{"compound": "Ga8PAs4Sb3", "space_group": "#160", "method": "PBEsol", "V/N [Å^3/atom]": 24.5}
{"compound": "titanium niobium carbide (Ti4NbC4)", "space_group": "#87", "method": "r2SCAN", "V/N [Å^3/atom]": 11.5}
{"compound": "RuRhGaSi", "space_group": "F-43m", "method": "r2SCAN", "V/N [Å^3/atom]": 13.0}
{"compound": "LuHAt2", "space_group": "#194", "method": "rVV10", "V/N [Å^3/atom]": 27.8}